First-principles data

When Ga3PdSn (P2_1/m) is calculated with r²SCAN, the electrons per atom (filled shells, Pd 4d) is 9.2, the band centre from the Fermi level (filled shells, Pd 4d) is -4.15 eV, the electrons per atom (filled shells, Ga 4s) is 1.2, the band centre from the Fermi level (filled shells, Ga 4s) is -6.23 eV, the electrons per atom (filled shells, Ga 4p) is 1.9 and the band centre from the Fermi level (filled shells, Ga 4p) is -4.28 eV. We ran r2SCAN+U+rVV10 shifted to the HSE06 gap on Br6KMnPb (P-31c) and found that its calculated onset above band gap is 0.44 eV, its direct absorption at 589 nm is 6.5 per μm and its efficiency of an ideal solar cell 0.5 μm thick by direct absorption is 10.8 %. When B2FeRuY (I-4m2) is calculated with r2SCAN + spin-orbit coupling, the orbital moments (spins along c, Y) is -0.001 μB, the orbital moments (spins along c, Fe) is 0.053 μB, the orbital moments (spins along c, Ru) is 0.010 μB, the orbital moments (spins along a, Fe) is 0.052 μB and the orbital moments (spins along a, Ru) is 0.013 μB. We ran a photovoltaic cell's simulation (drift-diffusion, with HSE06's gap and AMSET on r2SCAN's bands) on As4Ca4CdI4Mg3 (P-3m1) (light: 450, lifetime: 1, gap: HSE06, bands: semilocal) and found that its cell efficiency under the laser at 450 nm is 29.2 %, its open-circuit voltage under the laser at 450 nm is 1.55 V, its short-circuit current per watt under the laser at 450 nm is 298 mA/W and its fill factor under the laser at 450 nm is 63 %. We ran r2SCAN+U on Ba2Mn2O5 (Imma) and found that its density is 5.79 g/cm³. When BaNiO6Se2 (Pnma) is calculated with HSE, the sizes of the largest moments within atomic spheres (Ni) is 1.73 μB. We ran r²SCAN on Tm2MoO6 (C2/c) and found that its shear modulus is 60.8 GPa, its Young's modulus is 159 GPa, its Poisson ratio is 0.31, its density is 8.03 g/cm³, its hydrostatic bulk modulus is 137 GPa and its universal anisotropy index is 0.65. We ran HSE on Bi2Cs3 (C2/c) and found that its sizes of the largest moments within atomic spheres (Bi) is 0.15 μB. When AlO6SbSr2 (Fm-3m) is calculated with HSE, the calculated least direct gap is 4.24 eV, the density is 5.97 g/cm³ and the energy above competing phases is -3 meV/atom. We ran r²SCAN on Sr2PdPtO6 (R-3) and found that its field gradient Vzz (Sr) is 5.06 ×10²¹ V/m², its field gradient's asymmetry (Sr) is 0.00, its quadrupole coupling size (Sr) is 37.3 MHz, its highest NQR line (Sr) is 6.22 MHz, its field gradient Vzz (O) is 17.2 ×10²¹ V/m² and its field gradient's asymmetry (O) is 0.41. When Nb10PdPt (C2/m) is calculated with GGA-PBEsol, the bulk modulus is 200 GPa. When GaTa3N6 (R-3) is calculated with r²SCAN, the formation energy is -1.03 eV/atom. When C17H17NO5 (P-1) is calculated with r2SCAN + spin-orbit coupling, the r2SCAN gap with the coupling is 3.28 eV. When Hf4In3Nb (P4/mmm) is calculated with r²SCAN, the interband ε2 (0.5 eV) is 48, the interband ε2 (0.75 eV) is 46, the interband ε2 (1 eV) is 33, the interband ε2 (1.25 eV) is 30, the interband ε2 (1.5 eV) is 29 and the interband ε2 (2 eV) is 23. When Ba2FeO6Sr (Fm-3m) is calculated with r2SCAN+U, the shear modulus is 44.0 GPa, the Young's modulus is 116 GPa, the Poisson ratio is 0.32, the density is 5.71 g/cm³, the hydrostatic bulk modulus is 110 GPa and the universal anisotropy index is 1.4. We ran r²SCAN on Hf2CoNi (P4/mmm) and found that its states at Fermi level with spin-orbit coupling is 0.68 per eV per atom and its cohesive energy with spin-orbit coupling is 5.70 eV/atom. We ran r2SCAN+rVV10 on TiB(101) with a TaN(10-11) [P-6m2] overlayer and found that its work of separation is 6.15 J/m², its shortest distance across is 2.02 Å and its contact potential is -0.0768 eV. We ran r2SCAN+U on Ba3Fe2IrO9 (P-3m1) and found that its electrons per atom (filled shells, Ba 5p) is 5.9, its band centre from the valence band top (filled shells, Ba 5p) is -10.59 eV, its electrons per atom (filled shells, Fe 3d) is 5.7, its band centre from the valence band top (filled shells, Fe 3d) is -5.56 eV, its electrons per atom (filled shells, Ir 5d) is 6.1 and its band centre from the valence band top (filled shells, Ir 5d) is -4.82 eV. When PbBrF(001) with a Cu3Sn(001) overlayer is calculated with r2SCAN+rVV10 (remark: this method failed a lab check: work of separation), the work of separation is 0.30 J/m². When Na3Eu3AlP4 (P63mc) is calculated with r²SCAN, the formation energy is -1.01 eV/atom. When trigallium heptachloride (Pna2_1) is calculated with r²SCAN, the r2SCAN gap without the coupling is 4.39 eV. When La2O3Y (P-3m1) is calculated with r²SCAN, the resistivity times mean free path along worst axis is 13.8 ×10⁻¹⁶ Ω m². We ran r²SCAN on strontium gallate (I-42d) and found that its quadrupole coupling size (Ga) is 22.9 MHz, its highest NQR line (Ga) is 12.3 MHz, its field gradient Vzz (O) is 9.36 ×10²¹ V/m², its field gradient's asymmetry (O) is 0.56, its quadrupole coupling size (O) is 5.80 MHz and its highest NQR line (O) is 1.65 MHz. When β-Mo2NdO8Rb is calculated with r2SCAN+rVV10, the shear modulus is 16 GPa and the Young's modulus is 43 GPa.